First-principles data

Co₂NiPt in I-4m2 by DFT (r2SCAN) -> energy above hull 31 meV/atom, cohesive energy 5.03 eV/atom, states at Fermi level 0.69 per eV per atom, unenhanced Sommerfeld coefficient 6.52 mJ/(mol K²), density 12.82 g/cm³, formation energy with spin-orbit coupling -0.083 eV/atom
Ti₂Pt₃Zn₂ in R-3m by DFT (r2SCAN) -> energy above hull 88 meV/atom, cohesive energy 4.96 eV/atom, states at Fermi level 0.49 per eV per atom, unenhanced Sommerfeld coefficient 8.12 mJ/(mol K²), density 11.96 g/cm³, formation energy with spin-orbit coupling -0.755 eV/atom
Ca₂Ni₂Au in Immm by DFT (r2SCAN) -> energy above hull 85 meV/atom, cohesive energy 3.72 eV/atom, states at Fermi level 0.45 per eV per atom, unenhanced Sommerfeld coefficient 5.35 mJ/(mol K²), density 6.82 g/cm³, formation energy with spin-orbit coupling -0.351 eV/atom
Ba2Sr5Bi3O2 in I4/mmm by r2SCAN+rVV10 -> energy above hull 32 meV/atom, cohesive energy 4.06 eV/atom, states at Fermi level 0.35 per eV per atom, unenhanced Sommerfeld coefficient 10.0 mJ/(mol K²), density 6.09 g/cm³, formation energy with spin-orbit coupling -1.752 eV/atom
Pu3Pb in Pm-3m by DFT (r2SCAN) -> energy above hull 0.0 meV/atom, cohesive energy 3.60 eV/atom, states at Fermi level 2.31 per eV per atom, unenhanced Sommerfeld coefficient 21.84 mJ/(mol K²), density 13.97 g/cm³, formation energy with spin-orbit coupling -0.410 eV/atom
Ca₆MgPd₂ in Immm by DFT (r2SCAN) -> energy above hull 19 meV/atom, cohesive energy 2.87 eV/atom, states at Fermi level 0.67 per eV per atom, unenhanced Sommerfeld coefficient 14.22 mJ/(mol K²), density 2.88 g/cm³
Mg₄Au₂In₅ in P2/m by DFT (r2SCAN) -> energy above hull 17 meV/atom, cohesive energy 2.62 eV/atom, states at Fermi level 0.31 per eV per atom, unenhanced Sommerfeld coefficient 8.0 mJ/(mol K²), density 7.40 g/cm³, formation energy with spin-orbit coupling -0.297 eV/atom
CaLa₂GaN in P4/mmm by r2SCAN+rVV10 -> energy above hull 0.0 meV/atom, cohesive energy 4.65 eV/atom, states at Fermi level 0.32 per eV per atom, unenhanced Sommerfeld coefficient 3.80 mJ/(mol K²), density 5.40 g/cm³
La₂AgGa in P4/mmm by DFT (r2SCAN) -> energy above hull 50 meV/atom, cohesive energy 3.82 eV/atom, states at Fermi level 1.05 per eV per atom, unenhanced Sommerfeld coefficient 9.92 mJ/(mol K²), density 6.88 g/cm³
Ca₂YMn₃O₉ in Pnma by r2SCAN+U -> energy above hull 0.0 meV/atom, states at Fermi level 0.13 per eV per atom, unenhanced Sommerfeld coefficient 4.7 mJ/(mol K²), density 4.96 g/cm³
Y2SnP in R-3m by r2SCAN+rVV10 -> energy above hull 74 meV/atom, cohesive energy 5.24 eV/atom, states at Fermi level 0.31 per eV per atom, unenhanced Sommerfeld coefficient 2.92 mJ/(mol K²), density 5.28 g/cm³, formation energy with spin-orbit coupling -1.317 eV/atom
Sr2Pt2Ga in C2/c by DFT (r2SCAN) -> energy above hull 0.0 meV/atom, cohesive energy 4.50 eV/atom, states at Fermi level 0.24 per eV per atom, unenhanced Sommerfeld coefficient 2.85 mJ/(mol K²), density 8.98 g/cm³, formation energy with spin-orbit coupling -0.915 eV/atom